Task: estimate the GW (G0W0@r2SCAN) result for Sr3ZnTaNbO9 (No. 156).
Answer: computed Eg (direct) 5.201 eV

Task: estimate the r2SCAN result for Sc2SnTe (No. 122).
Answer: computed Eg (direct) 0.599 eV

Q: What does HSE06 give for Sn2SiGeO8 (I-4m2)?
A: The computed Eg (direct) is 3.605 eV.

Q: What does HSE06 give for the (100) Mg2Cd2ZnS5 surface (No. 44) (4.0 Å film)?
A: The computed Eg (direct) is 3.591 eV.

Task: estimate the MVS result for CuAuAl2Te4 (No. 82) (at 2 GPa).
Answer: computed Eg (direct) 2.256 eV

Q: What does vdW-DF-cx give for Cs3Ag2I (P4/mmm)?
A: The computed Eg (direct) is 1.204 eV.

Q: What does rev-vdW-DF2 give for Pb3Sb2O8 (No. 12) (+1.5% biaxial strain in the (001) plane)?
A: The computed Eg (direct) is 2.007 eV.

Task: estimate the PBEsol result for HgSc2Se2Te2 (No. 5).
Answer: computed Eg (direct) 1.362 eV

Q: What does DD-PBE0 give for F (I4/m)?
A: The computed Eg (direct) is 13.23 eV.

Q: What does PBEsol give for In3Al3P2As4 (No. 156) (+0.75% biaxial strain in the (0001) plane)?
A: The computed Eg (direct) is 0.512 eV.

Q: What does HSE12+SOC give for CsBe2I5 (No. 5)?
A: The computed Eg (direct) is 5.040 eV, the hole conductivity effective mass (directional harmonic mean) is 0.748 m₀, the GH is 5.20 GPa, the Young's modulus (Voigt–Reuss–Hill average) is 12.80 GPa, the ν_VRH is 0.231 and the longitudinal sound speed in the polycrystalline material is 1.906 km/s.

Task: estimate the B3LYP result for Cd2Zn3S3Te2 (R3m).
Answer: computed Eg (direct) 1.538 eV

Q: What does r2SCAN give for Ac2SH4 (R-3m)?
A: The computed Eg (direct) is 3.136 eV.

Q: What does revTPSS give for the (010) SrZrPdTe3 surface (No. 11) (8.2 Å film)?
A: The computed Eg (direct) is 0.700 eV.

Q: What does DD-RSH-CAM give for AlB5N6 (P3m1) (+1.5% biaxial strain in the (0001) plane)?
A: The computed Eg (direct) is 7.504 eV.

Task: estimate the HSE06 result for the (100) Y2NBi surface (No. 129) (4.5 Å film).
Answer: computed Eg (direct) 1.232 eV